Computed values

| formula | space group | theory | calculated E_gap [eV] |
|---|---|---|---|
| SnCeLi₂S₄ | P2/m | HSE06 | 0.00 |